Simulation summary

crystal & symmetry & method & result \\
\hline
MgTiPt$_{14}$ & P4/mmm, tetragonal & DFT-r2SCAN & average QTAIM atomic volume of Mg 4.8 Å^3; average QTAIM atomic volume of Ti 8.6 Å^3; average QTAIM atomic volume of Pt 16.4 Å^3 \\
CoPd$_{2}$Cu & R$\bar{3}$m, rhombohedral & DFT-r2SCAN & average QTAIM atomic volume of Co 11.4 Å^3; average QTAIM atomic volume of Pd 15.0 Å^3; average QTAIM atomic volume of Cu 11.8 Å^3 \\
TiAgIn2 & P4/mmm & DFT-r2SCAN & average QTAIM atomic volume of Ti 13.0 Å^3; average QTAIM atomic volume of Ag 20.9 Å^3; average QTAIM atomic volume of In 22.0 Å^3 \\
Mn$_{12}$Fe$_{17}$ & I$\bar{4}$3m, cubic & DFT-r2SCAN & average QTAIM atomic volume of Mn 12.0 Å^3; average QTAIM atomic volume of Fe 12.6 Å^3 \\
PaSe2I2 & C2/m & r²SCAN+rVV10 & average QTAIM atomic volume of Pa 20.9 Å^3; average QTAIM atomic volume of Se 33.1 Å^3; average QTAIM atomic volume of I 45.1 Å^3 \\
Zr$_{4}$Co$_{3}$Ni & Pmm2, orthorhombic & DFT-r2SCAN & average QTAIM atomic volume of Zr 14.6 Å^3; average QTAIM atomic volume of Co 18.2 Å^3; average QTAIM atomic volume of Ni 18.0 Å^3 \\
Sc$_{8}$IrIn$_{3}$ & P6$_{3}$mc, hexagonal & DFT-r2SCAN & average QTAIM atomic volume of Sc 13.6 Å^3; average QTAIM atomic volume of Ir 40.2 Å^3; average QTAIM atomic volume of In 40.2 Å^3 \\
Co$_{3}$Cr$_{3}$Te$_{2}$O$_{16}$ & Cm, monoclinic & r²SCAN+U & average QTAIM atomic volume of Co 7.3 Å^3; average QTAIM atomic volume of Cr 7.2 Å^3; average QTAIM atomic volume of Te 8.9 Å^3; average QTAIM atomic volume of O 12.3 Å^3 \\
CaY$_{3}$Mg$_{6}$ & P2$_{1}$/m, monoclinic & DFT-r2SCAN & average QTAIM atomic volume of Ca 17.2 Å^3; average QTAIM atomic volume of Y 24.3 Å^3; average QTAIM atomic volume of Mg 30.4 Å^3 \\
MnCu$_{4}$In & P6$_{3}$mc, hexagonal & DFT-r2SCAN & average QTAIM atomic volume of Mn 12.8 Å^3; average QTAIM atomic volume of Cu 13.0 Å^3; average QTAIM atomic volume of In 17.6 Å^3 \\
Bi$_{6}$GeSe$_{10}$ & R$\bar{3}$m, rhombohedral & r²SCAN+rVV10 & average QTAIM atomic volume of Ge 18.5 Å^3; average QTAIM atomic volume of Bi 24.1 Å^3; average QTAIM atomic volume of Se 31.6 Å^3 \\
Ac$_{2}$AgIrO$_{8}$ & P$\bar{1}$, triclinic & DFT-r2SCAN & average QTAIM atomic volume of Ag 17.5 Å^3; average QTAIM atomic volume of Ac 20.4 Å^3; average QTAIM atomic volume of Ir 10.2 Å^3; average QTAIM atomic volume of O 12.8 Å^3 \\
BaAl2 & P6/mmm & DFT-r2SCAN & average QTAIM atomic volume of Ba 31.0 Å^3; average QTAIM atomic volume of Al 32.0 Å^3 \\
Sr$_{2}$NiPdP$_{2}$ & P$\bar{6}$m2, hexagonal & DFT-r2SCAN & average QTAIM atomic volume of Sr 18.4 Å^3; average QTAIM atomic volume of Ni 17.8 Å^3; average QTAIM atomic volume of Pd 22.4 Å^3; average QTAIM atomic volume of P 24.6 Å^3 \\
Rh2Pt8Ag & C2/m & DFT-r2SCAN & average QTAIM atomic volume of Rh 13.4 Å^3; average QTAIM atomic volume of Pt 15.9 Å^3; average QTAIM atomic volume of Ag 13.4 Å^3 \\
CoPd$_{6}$Ag & P4/mmm, tetragonal & DFT-r2SCAN & average QTAIM atomic volume of Co 11.0 Å^3; average QTAIM atomic volume of Pd 15.5 Å^3; average QTAIM atomic volume of Ag 14.9 Å^3 \\